First-principles data

When AgBe₃AlO₅ (R3m, rhombohedral) (temperature: 300) is calculated with Boltzmann equation in the hybrid HSE06, the mean relative phonon linewidth at room temperature (HSE06) is 0.5 % and the wave-like tunneling fraction of κ$_{L}$ at room temperature from the Boltzmann transport equation with HSE06 is 0.00 %.